Simulation summary

With r2SCAN with HSE06 band edges, we obtain for an Oᵢ center in Sr₄Cu₂O₇ [P2₁/c, no. 14] (at the chemical potentials of the host's decomposition phases) a defect formation energy at mid-gap of 1.52 eV.